Calculations on SiGe3O8 (C2) with MACE-MPA-0+D3(BJ) (machine-learned potential) yield a cell volume of 352.3 Å³ and a number of formula units Z of 2.
Calculations on W₈O₂₅ (P1, #1) with DFT (r2SCAN) yield a cell volume of 430.7 Å³, a number of atoms in the cell of 33 and a volume per atom of 13.05 Å³.
With DFT (PBEsol), we obtain for ScGa₂O₆B (P2₁/m, #11) a cell volume (Z = 2) of 220.2 Å³.
With PET-OMAD-S (machine-learned potential), we obtain for BaGeF₆ (barium hexafluorogermanate) (R3̄m, #166) a cell volume (hexagonal axes, Z = 3) of 331.1 Å³.
Calculations on InAlN₂ (P4/mmm, #123) with DFT (PBE) yield a cell volume of 44.11 Å³ and a number of formula units Z of 1.
With DFT (r2SCAN), we obtain for CoZr₂As (P2₁/m, #11) a cell volume (8 atoms) of 141.8 Å³.
Calculations on MgC₂ (magnesium acetylide) (C2/m, #12) with DFT (LDA) yield a cell volume of 137.4 Å³ and a number of atoms in the cell of 12.
With DFT (r2SCAN), we obtain for GaSc₃AlN₅ (R3m, #160) a cell volume (hexagonal axes) of 310.7 Å³, a number of atoms in the cell of 30 and a volume per atom of 10.36 Å³.
With DFT (LDA), we obtain for L12 TiPt3 (Pm-3m) a cell volume of 58.44 Å³ and a number of formula units Z of 1.
Calculations on monoclinic indium tantalate with DFT (PBE) yield a cell volume (Z = 2) of 150.2 Å³ and a volume per atom of 12.51 Å³.
Calculations on Be₃Ru (Pmma, #51) with DFT (r2SCAN) yield a cell volume of 148.2 Å³ and a number of atoms in the cell of 16.
Calculations on CuSi (Immm, #71) with DFT (r2SCAN) yield a cell volume of 110.3 Å³, a number of formula units Z of 4 and a volume per atom of 13.79 Å³.